{"compound": "SrNi2As2", "space_group": "I4/mmm", "method": "DFT-PBEsol", "min. optical phonon freq. (Γ point) [cm^-1]": -23, "ω_max(Γ) without LO-TO splitting [cm^-1]": 238}